Calculated properties

DFT-r2SCAN run on Au5 Sc4 Sr1 in P4/mmm, #123 finished: shear modulus = 35.6 GPa, Young's modulus = 95.1 GPa, Poisson ratio = 0.33, density = 10 g/cm³, hydrostatic bulk modulus = 95.5 GPa, universal anisotropy index = 0.17